According to r2SCAN meta-GGA, silver ruthenium tantalum oxide (Ag$_{16}$RuTa$_{15}$O$_{48}$) (R$\bar{3}$) has a unit cell volume (hexagonal axes, Z = 3) of 2892 Å³.